{"formula": "In₃PtIr₂Y₃", "sg": "No. 189", "xc": "r2SCAN", "wavelength (dip in reflectance) [nm]": 590, "reflectance (dip in reflectance) [%]": 40}